Calculated properties

K2P4O11 [P1] / DFT-r2SCAN / conventional cell volume (Z = 1) 268.8 Å³ / volume per atom 15.81 Å³